Q: What does r²SCAN+U shifted to the HSE06 gap give for Ba2MgMo4O10(SeO3)4 (space group P1, no. 1)?
A: The long-wavelength limit of the optical refractive index n_∞ is 2.04, the electronic contribution to the dielectric constant is 4.16, the n(589 nm) is 2.13, the long-wavelength Δn is 0.062, the birefringence at 589 nm is 0.046 and the direct absorption edge (α = 1 μm⁻¹) is 2.33 eV.

Task: estimate the r²SCAN with HSE06 band edges result for Li at the Zn position in Zn3P2S8 (space group P-4n2, no. 118) (on the 2a site, fractional coordinates 0, 0, 0) (remark: further charges may be stable).
Answer: emission FWHM at 300 K for electron capture in charge state 0 0.48 eV

Q: What does r²SCAN+rVV10 give for potassium ytterbium selenide (KYbSe2) (space group R-3m, no. 166)?
A: The N_5d(E_F) of Yb in states/(eV·Yb atom) is 0.030, the N_4f(E_F) of Yb in states/(eV·Yb atom) is 2.06 and the N_4p(E_F) of Se in states/(eV·Se atom) is 0.46.

Q: What does r2SCAN meta-GGA give for CaHg2 (space group P6/mmm, no. 191)?
A: The vibrational free energy at 50 K is 14 meV per atom, the vibrational free energy at 100 K is 4 meV per atom, the vibrational free energy at 200 K is -32 meV per atom, the vibrational free energy at 298 K is -79 meV per atom, the vibrational free energy at 600 K is -269 meV per atom and the vibrational free energy at 1000 K is -580 meV per atom.

Q: What does r2SCAN meta-GGA give for W2MoRh (space group R-3m, no. 166) (fixed W2MoCo cell)?
A: The calculated electronic band gap is 0.00 eV.

Q: What does HSE06 hybrid DFT give for an interstitial N atom in a-InGaZnO4 (remark: this method missed its lab check; a learned potential made the glass)?
A: The std. dev. over sites, vertical level vs. VBM, 0 → +1 is 0.24 eV, the std. dev. over sites, vertical level vs. VBM, -1 → 0 is 0.34 eV, the std. dev. over sites, vertical level vs. VBM, -2 → -1 is 0.35 eV and the std. dev. over sites, vertical level vs. VBM, -3 → -2 is 0.33 eV.

Q: What does PBEsol+D3(BJ) give for ordered GaAs0.75Sb0.25 (space group P3m1, no. 156)?
A: The mean atomic volume is 23.4 Å^3/atom.

Q: What does r2SCAN meta-GGA give for Ti5Co3 (space group P63/mcm, no. 193)?
A: The mean atomic volume is 14.0 Å^3/atom.

Q: What does r²SCAN+rVV10 give for Rb8CmO6 (space group P-1, no. 2)?
A: The absolute local spin moment on curium including SOC is 5.46 μB and the total spin moment (SOC included) is 5.87 μB per formula unit.

Task: estimate the HSE06 hybrid DFT result for C2N2Te3 (space group Pnma, no. 62) (2 GPa).
Answer: calculated lowest direct band-gap energy E_dir 2.170 eV

Q: What does r2SCAN meta-GGA give for La3Mg7Ag2 (space group R-3m, no. 166)?
A: The absorption cross section per unit volume of a small sphere in water from 400 to 700 nm is 23 μm²/μm³ and the absorption cross section per unit volume of a small sphere in water from 700 to 1350 nm is 4.9 μm²/μm³.

Q: What does r²SCAN and r²SCAN+rVV10 give for CH4N3Rb (space group Pnma)?
A: The electronic contribution to the dielectric constant is 2.87, the ionic dielectric constant is 3.90, the index of refraction (n) is 1.69, the optical anisotropy Δn is 0.124, the reflectivity below the band gap is 0.066 and the electronic dipole polarizability is 8.14 Å³ per formula unit.

Task: estimate the r²SCAN+U result for NaMg2VF8 (space group Cmmm, no. 65).
Answer: E_above_hull 31 meV per atom and density 3.25 g/cm³

Q: What does r2SCAN meta-GGA give for Hf4GaPbAs6 (space group I-42m, no. 121)?
A: The density of states within about 0.4 eV of the Fermi energy is 0.372 states/eV per atom, the Hill-averaged shear modulus G_H is 44.00 GPa, the aggregate Young's modulus Y (VRH) is 116.5 GPa, the C11 is 236.0 GPa, the C12 is 30.84 GPa and the C13 is 64.03 GPa.

Q: What does r²SCAN+rVV10 give for Rb2PuBr4F2 (space group C2/m, no. 12)?
A: The hole eff. mass (23° from [101]) is 0.81 m_0, the hole eff. mass (15° from [10−1]) is 2.0 m_0 and the hole effective mass along [010] is 2.3 m_0.

Q: What does r²SCAN + spin-orbit coupling give for holes in D023 hafnium trialuminide (remark: The undoped crystal's own electrons and holes change the coefficient by 10 μV/K or more up to 10²¹ per cm³ at 300 K, up to 10²¹ at 600 K and up to 10²¹ at 900 K, and the second set's often at heavier doping and lower temperature too. Those values, of which some even have their sign reversed, hang on the overlap, and on giving electrons and holes the same relaxation time)?
A: The Seebeck coefficient α for a doping density of 1e+21/cm³ at 900 K is -3 μV K⁻¹.

Task: estimate the HSE06 hybrid DFT result for Si at the Sc position complexed with the O vacancy in cubic scandium sesquioxide (space group Ia-3, no. 206).
Answer: association energy for Fermi level at the host's own trapped hole's level (energy cost of separating the pair) 0.67 eV, association energy for E_F = E_v + E_g/2 (energy cost of separating the pair) 0.67 eV, association energy for n-type limit, E_F = E_c (energy cost of separating the pair) 1.87 eV and association energy for neutral pair from neutral constituents (energy cost of separating the pair) 1.02 eV

Task: estimate the r²SCAN+rVV10 result for C15H9F5N2O (space group P-1).
Answer: mean atoms-in-molecules (AIM) basin volume for C 9.0 Å^3, mean atoms-in-molecules (AIM) basin volume for H 6.3 Å^3, mean atoms-in-molecules (AIM) basin volume for O 14.4 Å^3, mean atoms-in-molecules (AIM) basin volume for N 14.6 Å^3 and mean atoms-in-molecules (AIM) basin volume for F 14.9 Å^3

Q: What does r²SCAN+rVV10 give for MnGeON (space group P4/nmm, no. 129)?
A: The mean Bader effective charge Q_B of Mn is 1.41 e, the mean Bader effective charge Q_B of Ge is 1.31 e, the mean Bader effective charge Q_B of O is -1.29 e and the mean Bader effective charge Q_B of N is -1.43 e.

Q: What does PBEsol+DMFT give for B20 manganese silicide (under uniaxial strain of +0.5% in the [001] direction)?
A: The largest lasting magnetic moment of any d shell in the paramagnetic regime is 0.657 μB, the largest equal-time local magnetic moment of any d shell is 1.958 μB and the quasiparticle mass enhancement is 1.813.

Task: estimate the r²SCAN+rVV10 with HSE06 band edges result for Cmcm Pd3S(001) on P63/m PrBr3(10-10) (remark: this method failed a lab check: a barrier's change between two metals on one substrate; 4f levels left out).
Answer: n-type barrier height 1.39 eV and p-type barrier height 2.92 eV

Q: What does Meep, on r²SCAN with the gap of HSE06 give for wurtzite indium mononitride (space group P63mc, no. 186)?
A: The wire-grid extinction ratio (ER) at λ = 365 nm is 6.0 dB and the wire-grid polarizer transmittance at 365 nm is 83 %.

Q: What does r2SCAN meta-GGA give for Nb3Zn (space group Pm-3m, no. 221)?
A: The CIELAB lightness is 80, the redness (a*) is 1, the CIE b* is -4 and the colour coordinate C* (CIELAB) is 4.

Q: What does BEEF-vdW give for Mo at the Zr position in ordered Hf1.5Zr0.5N (space group P-3m1, no. 164) (substituted fraction x = 1/6)?
A: The density of states within about 0.4 eV of the Fermi energy is 0.643 states/eV per atom.